First-principles data

| compound | space group | system | theory | remark | surface electron affinity [eV] |
|---|---|---|---|---|---|
| monoclinic cerium yttrium sulfide CeY3S6 | P2_1/m | (30-1)-oriented surface, S-terminated, with 2 S beneath, from the bulk band edges | r2SCAN | - | 4.90 |
| Y2OS2 | P21/c | (001) surface, ending in S over S and O, from the bulk band edges | r2SCAN | - | 3.43 |
| NaPr2IrO6 | P21/c | (001) surface, ending in 0.5 O (out of 2 O) over PrO, PrO, 2 O, NaIr, 2 O, PrO, PrO, 2 O and NaIr, from the bulk band edges | HSE06 | 4f levels left out | 4.00 |
| tetragonal B2CS | I-42d | (110)-oriented surface, B-terminated, with CS beneath, from the bulk band edges | r2SCAN | - | 3.71 |
| KCuNpS3 | Cmcm | (001) surface, ending in S over Np, from the bulk band edges | r2SCAN | - | 4.37 |
| tetragonal Ag2GaBSe4 | I-4 | (101)-oriented surface, Ag-terminated, with Se beneath, from the bulk band edges | HSE06 | - | 3.76 |
| orthorhombic calcium zinc oxide CaZnO2 | Pna2_1 | (110)-oriented surface, Ca-terminated, with O and Zn beneath, from the bulk band edges | HSE06 | - | 1.66 |
| tetragonal thallium praseodymium molybdenum oxide TlPrMo2O8 | P4/nnc | (201)-oriented surface, terminated by O (out of Mo2O2), with O, half a plane of Mo2O2, O, TlPrO2, O, O, Mo2O (out of Mo2O2) and O beneath, from the bulk band edges | HSE06 | 4f levels left out | 3.68 |
| monoclinic Pb2NbO2(SeO3)2Cl | P2_1 | (10-2)-oriented surface, terminated by O (out of OSe), with Se (out of OSe) and O beneath, from the bulk band edges | HSE06 | - | 3.88 |
| Tl3PS4 | Pnma | (001) surface, ending in Tl over S, 2 S (out of PS2), P (out of PS2) and 2 Tl, from the bulk band edges | r2SCAN+rVV10 | - | 3.36 |
| cubic KAt | Fm-3m | (110)-oriented surface, 12.7 Å thick | PBEsol | - | 2.35 |
| monoclinic Ca4SiN4 | P2_1/c | (100)-oriented surface, Ca-terminated, with N beneath, from the bulk band edges | r2SCAN | - | 0.91 |
| SeO2 | P212121 | (010) surface, ending in Se over O, from the bulk band edges | r2SCAN+rVV10 | - | 3.18 |
| monoclinic silver magnesium nickel fluoride AgMgNiF6 | C2/c | (001)-oriented surface, terminated by half a plane of Ag, with 3 F beneath, from the bulk band edges | HSE06 | - | 6.69 |
| monoclinic aluminum ruthenium oxide AlRuO4 | P2_1/c | (010)-oriented surface, terminated by 2 O, with AlRu beneath, from the bulk band edges | r2SCAN | - | 6.80 |
| rhombohedral cesium scandium sulfide CsScS2 | R3m | (11-20)-oriented surface, 5.7 Å thick | r2SCAN | - | 2.14 |